At the r²SCAN+rVV10 level, IrBr2F2 (space group Cmmm, No. 65) shows a magnetic moment of 0.00 μB/formula unit.
According to r²SCAN, Nb6Li5O18 (space group P1, No. 1) (remark: the magnetic order is undecided) has a total magnetic moment of 1.00 μB per formula unit.
According to r²SCAN, Ti2SiSeS (space group P4/nmm, No. 129) has a total spin moment of 0.00 μB/formula unit.
At the r²SCAN level, CaZrO3 (space group R-3) shows a magnetic moment per formula unit of 0.00 μB.
According to r²SCAN, AlRe4Ti5 (space group R-3m, No. 166) has a total spin moment of 0.00 μB/formula unit.
At the r²SCAN+D4 level, As3POS5 (space group Cm, No. 8) shows a total magnetic moment per formula unit of 0.00 μB.
At the r²SCAN level, La2CoN3 (space group Immm) shows a total spin moment per formula unit of 2.12 μB.
At the AM05 level, Hf3Mn3YGe6 (space group P6mm, No. 183) (remark: another spin order may be lower) shows a net magnetic moment of 5.50 μB per formula unit.
At the r²SCAN level, ScMg2CuS4 (space group P4/mmm, No. 123) shows a net moment per formula unit of 0.00 μB.
At the r²SCAN level, ZrAgRbTe3 (space group P21/m, No. 11) shows a net magnetic moment of 0.00 μB per formula unit.
According to r²SCAN+rVV10, PdO2 (space group C2/m) has a magnetic moment per formula unit of 0.00 μB.
According to HSE, ZnLi2SiTe4 (space group I-42m, No. 121) has a total spin moment per formula unit of 0.00 μB.
At the r²SCAN+rVV10 level, ScNa2SbSe4 (space group R-3m, No. 166) shows a total spin moment per formula unit of 0.00 μB.
At the r²SCAN+rVV10 level, CaSi5P5F2 (space group R3m, No. 160) shows a total magnetic moment of 0.00 μB/formula unit.
At the PBE+U level, MoW3Ni4O16 (space group C2, No. 5) shows a total spin moment per formula unit of 0.00 μB.
According to r²SCAN, LiF (space group P-6m2) has a magnetic moment of 0.00 μB per formula unit.